According to Boltzmann equation in the hybrid HSE06, hexagonal GaYO3 in #185 (temperature: 300) has a HSE06-BTE ⟨κ_l⟩ at room temperature of 10.32 W/(m·K), a lowest directional lattice thermal conductivity at room temperature from the Boltzmann transport equation with HSE06 of 8.75 W/(m·K), a ratio of largest to smallest principal lattice thermal conductivity at room temperature from the phonon Boltzmann equation at the HSE06 level of 1.54, a mode-averaged relative phonon linewidth ⟨Γ/ω⟩ (HSE06 + BTE, 300 K) of 2.99 % and a relative weight of the Wigner coherence term in κ_lat at room temperature (BTE with the HSE06 hybrid functional) of 7.87 %. According to optB86b-vdW, Al10Ni2NbTaTi2 in #139 has a DOS near E_F (about ±0.4 eV) of 0.781 states/eV per atom, a spin polarisation of the electronic states near the Fermi level of 2.08 % and a largest on-site spin moment of 0.355 Bohr magnetons.